First-principles data

formula; space group; functional; result
InSiS3; P-31m; DFT (r2SCAN); "ionisation energy of a hydrogen-like donor 40.6 meV; donor Bohr radius 18.3 angstrom; static relative permittivity ε_r screening a point charge 9.9"
zinc molybdate; P-1, triclinic; r²SCANh; ε_∞ 3.38